DFT results

DFT (r2SCAN) predicts that HgZn2Se3 [Cc, monoclinic] has a conventional cell volume of 594.0 Å³ and a number of formula units Z of 4. DFT (PBE) predicts that NaFeO2 [C2/m, monoclinic] has a unit-cell volume of 86.85 Å³ and a number of formula units Z of 2. MACE-MPA-0 (machine-learned potential) predicts that TiV2NbO8 [C2/m] has a cell volume V (Z = 2) of 267.0 Å³ and a volume per atom of 11.13 Å³. PET-OMat-S (machine-learned potential) gives MoPt2Si3 [Pmc2_1, orthorhombic] a cell volume V (Z = 2) of 179.9 Å³. r2SCAN+U predicts that Hg2WO4 [C2/c, monoclinic] has a unit-cell volume of 458.9 Å³ and a number of formula units Z of 4. DFT (r2SCAN) predicts that LaGaSe2 [Pmn2_1, orthorhombic] has a unit-cell volume (8 atoms) of 200.6 Å³. hybrid DFT (HSE06) gives Sc6BiAs2Se3 [C2/m] a unit cell volume of 511.7 Å³ and a number of formula units Z of 2. DFT (PBEsol) predicts that InGa2P3 [P3m1] has a cell volume of 261.6 Å³ and a number of formula units Z of 2. MACE-MPA-0+D3(BJ) (machine-learned potential) predicts that InGaAl2P4 [P-4m2, tetragonal] has a conventional cell volume of 172.4 Å³, a number of formula units Z of 1 and a volume per atom of 21.55 Å³. DFT (r2SCAN) gives MgZr [P4/mmm] a unit-cell volume (Z = 1) of 44.84 Å³. DFT (PBEsol) gives Pd3NiSi3Ge [Pm, monoclinic] a conventional cell volume of 113.7 Å³ and a number of formula units Z of 1. SevenNet-l3i5 (machine-learned potential) gives NbVW2 [P4/mmm] a cell volume (Z = 1) of 63.65 Å³. hybrid DFT (HSE06) gives CrSn2 [Fddd] a unit cell volume (Z = 16) of 896.3 Å³. DFT (PBE) gives InGaO3 [R32, rhombohedral] a cell volume V (hexagonal axes) of 349.4 Å³ and a number of formula units Z of 6. rSCAN gives AlN [Fm-3m] a volume of the unit cell of 65.36 Å³, a number of atoms in the cell of 8 and a volume per atom of 8.170 Å³. r2SCAN+rVV10 gives MnSb2Se5 [P1, triclinic] a cell volume V (32 atoms) of 828.2 Å³. DFT (PBEsol) gives PdNiSn4 [P4/mmm, tetragonal] a cell volume (Z = 1) of 126.8 Å³. PET-OMat-S (machine-learned potential) predicts that ZnMn2S4 [Fd-3m, cubic] has a conventional cell volume of 945.0 Å³, a number of atoms in the cell of 56 and a volume per atom of 16.88 Å³. DFT (r2SCAN) predicts that BaCu5AuP2 [P4/mmm] has a unit-cell volume of 151.5 Å³, a number of formula units Z of 1 and a volume per atom of 16.83 Å³. TM gives FeIrAs [P-62m] a cell volume (Z = 3) of 126.4 Å³ and a volume per atom of 14.05 Å³. DFT (r2SCAN) gives TaNbW5Mo [R3m, rhombohedral] a volume of the conventional unit cell (hexagonal axes) of 392.6 Å³ and a number of atoms in the cell of 24. DFT (r2SCAN) predicts that Sc4Ni3Sn4 [R3, rhombohedral] has a cell volume V (hexagonal axes, 33 atoms) of 679.5 Å³. DFT (r2SCAN) predicts that Hg3Cd3Sb4Se12 [R3, rhombohedral] has a cell volume V (hexagonal axes) of 2179 Å³ and a number of formula units Z of 3. DFT (PBEsol) predicts that In12P6As3Bi2Sb [P1] has a cell volume V of 688.9 Å³, a number of formula units Z of 1 and a volume per atom of 28.70 Å³. PET-OMat-S (machine-learned potential) gives Mg2LaPd9 [R-3m, rhombohedral] a unit cell volume (hexagonal axes) of 649.7 Å³ and a number of formula units Z of 3. DFT (PBE) predicts that ordered Ge0.5Si0.5O2 [Pc, monoclinic] has a unit cell volume (12 atoms) of 190.2 Å³. DFT (PBE) gives Cs2NaMnCl6 [P4_2/mnm, tetragonal] a unit cell volume of 588.0 Å³ and a number of atoms in the cell of 20. r2SCAN+D3(BJ) predicts that Y6Rh2Al5ZnGe4 [Amm2, orthorhombic] has a unit-cell volume (Z = 2) of 696.1 Å³. DFT (r2SCAN) gives Sm3Lu3MoTe2 [Pnma, orthorhombic] a unit-cell volume of 993.6 Å³ and a number of formula units Z of 4. r2SCAN+SOC gives TiRu2Pt2Al3 [P4mm] a unit cell volume (Z = 1) of 112.7 Å³. PET-OMat-S (machine-learned potential) gives VNbO4 [I-4m2, tetragonal] a volume of the unit cell of 155.0 Å³ and a number of formula units Z of 2. MACE-MPA-0 (machine-learned potential) predicts that Na3PS4 [Pmn2_1, orthorhombic] has a cell volume (Z = 2) of 422.5 Å³ and a volume per atom of 26.41 Å³.